Ce2RhIr (space group P21/m)
functional: r2SCAN
energy above hull: 0.0 meV/atom
cohesive energy: 5.97 eV/atom
states at Fermi level: 1.22 per eV per atom
unenhanced Sommerfeld coefficient: 11.52 mJ/(mol K²)
density: 11.01 g/cm³
formation energy with spin-orbit coupling: -0.832 eV/atom